HgCdOSe in Pca21 | r2SCAN | E above hull 127 meV atom⁻¹ | atomization energy per atom 2.36 eV per atom | density of states at the Fermi energy 0.009 per eV per atom | bare Sommerfeld coefficient 0.08 mJ/(mol K²) | density 7.89 g/cc | ΔEf with SOC -0.635 eV per atom
VMoIr6 in P-6m2, #187 | r2SCAN | E above hull 0.0 meV atom⁻¹ | atomization energy per atom 7.09 eV per atom | density of states at the Fermi energy 0.50 per eV per atom | bare Sommerfeld coefficient 9.36 mJ/(mol K²) | density 19.15 g/cc | ΔEf with SOC -0.454 eV per atom
LaAu6In2 in Immm, #71 | r2SCAN | E above hull 109 meV atom⁻¹ | atomization energy per atom 3.65 eV per atom | density of states at the Fermi energy 0.33 per eV per atom | bare Sommerfeld coefficient 7.02 mJ/(mol K²) | density 12.94 g/cc | ΔEf with SOC -0.403 eV per atom
CrCoNiGa in F-43m, #216 | r2SCAN | E above hull 32 meV atom⁻¹ | atomization energy per atom 4.09 eV per atom | density of states at the Fermi energy 0.47 per eV per atom | bare Sommerfeld coefficient 4.40 mJ/(mol K²) | density 8.44 g/cc
ZrTi3Bi2 in C2/m | r2SCAN | E above hull 103 meV atom⁻¹ | atomization energy per atom 4.26 eV per atom | density of states at the Fermi energy 0.50 per eV per atom | bare Sommerfeld coefficient 7.14 mJ/(mol K²) | density 7.65 g/cc | ΔEf with SOC -0.179 eV per atom
Pd5Zn2Al in I4/mmm, #139 | r2SCAN | E above hull 40 meV atom⁻¹ | atomization energy per atom 3.99 eV per atom | density of states at the Fermi energy 0.30 per eV per atom | bare Sommerfeld coefficient 5.68 mJ/(mol K²) | density 10.07 g/cc
Sc8C3NSe3 in R-3m, #166 | r2SCAN | E above hull 34 meV atom⁻¹ | atomization energy per atom 5.87 eV per atom | density of states at the Fermi energy 0.34 per eV per atom | bare Sommerfeld coefficient 12.0 mJ/(mol K²) | density 4.30 g/cc
Ru5CuAl6 in Immm, #71 | r2SCAN | E above hull 0.0 meV atom⁻¹ | atomization energy per atom 5.45 eV per atom | density of states at the Fermi energy 0.40 per eV per atom | bare Sommerfeld coefficient 11.3 mJ/(mol K²) | density 7.66 g/cc
MgIr2Ga in P4/mmm, #123 | r2SCAN | E above hull 0.0 meV atom⁻¹ | atomization energy per atom 5.21 eV per atom | density of states at the Fermi energy 0.24 per eV per atom | bare Sommerfeld coefficient 2.24 mJ/(mol K²) | density 14.14 g/cc | ΔEf with SOC -0.482 eV per atom
Sr2AuZn3Sn4 in P-4m2, #115 | r2SCAN | E above hull 19 meV atom⁻¹ | atomization energy per atom 2.88 eV per atom | density of states at the Fermi energy 0.27 per eV per atom | bare Sommerfeld coefficient 6.5 mJ/(mol K²) | density 7.06 g/cc | ΔEf with SOC -0.437 eV per atom
Zr4CoSn in P4/mcc, #124 | r2SCAN | E above hull 88 meV atom⁻¹ | atomization energy per atom 5.42 eV per atom | density of states at the Fermi energy 0.87 per eV per atom | bare Sommerfeld coefficient 12.30 mJ/(mol K²) | density 7.19 g/cc | ΔEf with SOC -0.301 eV per atom
CrMn2Ru in P4/mmm | r2SCAN | E above hull 0.0 meV atom⁻¹ | atomization energy per atom 4.23 eV per atom | density of states at the Fermi energy 0.30 per eV per atom | bare Sommerfeld coefficient 2.88 mJ/(mol K²) | density 7.98 g/cc
ZrCu5 in P6/mmm, #191 | r2SCAN | E above hull 77 meV atom⁻¹ | atomization energy per atom 4.25 eV per atom | density of states at the Fermi energy 0.93 per eV per atom | bare Sommerfeld coefficient 13.08 mJ/(mol K²) | density 8.31 g/cc
CaLa5Se8 in I-4 | r²SCAN+rVV10 | E above hull 7 meV atom⁻¹ | atomization energy per atom 5.55 eV per atom | density of states at the Fermi energy 0.56 per eV per atom | bare Sommerfeld coefficient 18.6 mJ/(mol K²) | density 6.15 g/cc
Y2MnC4 in P-1, #2 | r2SCAN | E above hull 23 meV atom⁻¹ | atomization energy per atom 6.35 eV per atom | density of states at the Fermi energy 0.26 per eV per atom | bare Sommerfeld coefficient 4.20 mJ/(mol K²) | density 5.01 g/cc
CuS in F-43m | r2SCAN | E above hull 15 meV atom⁻¹ | atomization energy per atom 3.70 eV per atom | density of states at the Fermi energy 0.82 per eV per atom | bare Sommerfeld coefficient 3.88 mJ/(mol K²) | density 4.61 g/cc [expt.: CuS (P63/mmc): cohesive energy 670.2 kJ/mol, or 3.473 eV per atom (standard enthalpy of atomisation at 298 K), density 4.68 g/cm³]
YPd2Au6 in C2/m | r2SCAN | E above hull 22 meV atom⁻¹ | atomization energy per atom 4.05 eV per atom | density of states at the Fermi energy 0.27 per eV per atom | bare Sommerfeld coefficient 5.76 mJ/(mol K²) | density 15.39 g/cc | ΔEf with SOC -0.402 eV per atom
BiGe5Te4 in I4/mmm, #139 | r²SCAN+rVV10 | E above hull 160 meV atom⁻¹ | atomization energy per atom 3.24 eV per atom | density of states at the Fermi energy 0.23 per eV per atom | bare Sommerfeld coefficient 5.5 mJ/(mol K²) | density 6.90 g/cc | ΔEf with SOC 0.060 eV per atom
PtInBi in F-43m, #216 | r2SCAN | E above hull 84 meV atom⁻¹ | atomization energy per atom 3.81 eV per atom | density of states at the Fermi energy 0.34 per eV per atom | bare Sommerfeld coefficient 2.43 mJ/(mol K²) | density 11.88 g/cc | ΔEf with SOC -0.304 eV per atom
Mg2Rh3Sn in P-3m1, #164 | r2SCAN | E above hull 0.0 meV atom⁻¹ | atomization energy per atom 4.50 eV per atom | density of states at the Fermi energy 0.23 per eV per atom | bare Sommerfeld coefficient 3.30 mJ/(mol K²) | density 8.65 g/cc | ΔEf with SOC -0.660 eV per atom
La2Au9Zn3 in C222, #21 | r2SCAN | E above hull 0.0 meV atom⁻¹ | atomization energy per atom 3.64 eV per atom | density of states at the Fermi energy 0.35 per eV per atom | bare Sommerfeld coefficient 11.3 mJ/(mol K²) | density 13.82 g/cc | ΔEf with SOC -0.573 eV per atom
CoPt2Te6 in P-31m, #162 | r²SCAN+rVV10 | E above hull 0.0 meV atom⁻¹ | atomization energy per atom 3.94 eV per atom | density of states at the Fermi energy 0.19 per eV per atom | bare Sommerfeld coefficient 3.96 mJ/(mol K²) | density 9.28 g/cc | ΔEf with SOC -0.341 eV per atom
Ni6IrPt in P4/mmm, #123 | r2SCAN | E above hull 21 meV atom⁻¹ | atomization energy per atom 5.12 eV per atom | density of states at the Fermi energy 1.30 per eV per atom | bare Sommerfeld coefficient 24.48 mJ/(mol K²) | density 13.04 g/cc | ΔEf with SOC -0.031 eV per atom
Li4Ca3Cr2N6 in C2/m, #12 | r2SCAN | E above hull 3 meV atom⁻¹ | atomization energy per atom 4.15 eV per atom | density of states at the Fermi energy 0.06 per eV per atom | bare Sommerfeld coefficient 2.2 mJ/(mol K²) | density 3.23 g/cc
Zr2FeGe in P21/m, #11 | r2SCAN | E above hull 150 meV atom⁻¹ | atomization energy per atom 5.47 eV per atom | density of states at the Fermi energy 0.53 per eV per atom | bare Sommerfeld coefficient 4.96 mJ/(mol K²) | density 7.08 g/cc
ScPd2Au in Pmmn | r2SCAN | E above hull 54 meV atom⁻¹ | atomization energy per atom 4.72 eV per atom | density of states at the Fermi energy 0.39 per eV per atom | bare Sommerfeld coefficient 3.64 mJ/(mol K²) | density 11.45 g/cc | ΔEf with SOC -0.818 eV per atom
ScCu2Ga2 in P4/nmm | r2SCAN | E above hull 53 meV atom⁻¹ | atomization energy per atom 3.87 eV per atom | density of states at the Fermi energy 0.47 per eV per atom | bare Sommerfeld coefficient 5.55 mJ/(mol K²) | density 6.62 g/cc
AgCuCdSnSe4 in I-4, #82 | r²SCAN+rVV10 | E above hull 24 meV atom⁻¹ | atomization energy per atom 3.26 eV per atom | density of states at the Fermi energy 0.003 per eV per atom | bare Sommerfeld coefficient 0.056 mJ/(mol K²) | density 5.78 g/cc | ΔEf with SOC -0.397 eV per atom
La2RhGe2 in C2/m, #12 | r2SCAN | E above hull 50 meV atom⁻¹ | atomization energy per atom 5.15 eV per atom | density of states at the Fermi energy 0.70 per eV per atom | bare Sommerfeld coefficient 8.20 mJ/(mol K²) | density 7.33 g/cc
Rh4Pt2In2B in I4/mmm | r2SCAN | E above hull 0.0 meV atom⁻¹ | atomization energy per atom 5.34 eV per atom | density of states at the Fermi energy 0.81 per eV per atom | bare Sommerfeld coefficient 17.19 mJ/(mol K²) | density 13.14 g/cc | ΔEf with SOC -0.431 eV per atom
VAsTe4 in C2/m, #12 | r²SCAN+rVV10 | E above hull 89 meV atom⁻¹ | atomization energy per atom 3.19 eV per atom | density of states at the Fermi energy 0.31 per eV per atom | bare Sommerfeld coefficient 4.38 mJ/(mol K²) | density 6.26 g/cc | ΔEf with SOC -0.190 eV per atom
FrCoAmS3 in Cmcm, #63 | r²SCAN+rVV10 | E above hull 0.0 meV atom⁻¹ | density of states at the Fermi energy 0.40 per eV per atom | bare Sommerfeld coefficient 5.64 mJ/(mol K²) | density 6.29 g/cc | ΔEf with SOC -1.441 eV per atom